First-principles data

At the r2SCAN+rVV10 level, monoclinic Ac$_2$MgSiN$_4$ (space group P2$_1$/m, #11) shows a volumetric mass density of 7.92 g/cm³, a formation energy with respect to competing phases of 20 meV per atom and an atomization energy per atom of 5.60 eV atom⁻¹.

According to r2SCAN, tetragonal YFeCoSi$_2$ (space group I$\bar{4}$m2, #119) has a volumetric mass density of 5.88 g/cm³, a formation energy with respect to competing phases of 19 meV per atom, an atomization energy per atom of 5.22 eV atom⁻¹ and a DOS(E$_F$) of 0.42 per eV per atom.

According to r2SCAN, tetragonal NbFeRh$_2$ (space group I4/mmm, #139) has a volumetric mass density of 10.21 g/cm³, an atomization energy per atom of 5.88 eV atom⁻¹ and a DOS(E$_F$) of 0.453 per eV per atom.

According to r2SCAN, tetragonal Mg$_2$ZnO$_3$ (space group I4/mmm, #139) has a volumetric mass density of 4.75 g/cm³, a formation energy with respect to competing phases of 32 meV per atom and an atomization energy per atom of 4.73 eV atom⁻¹.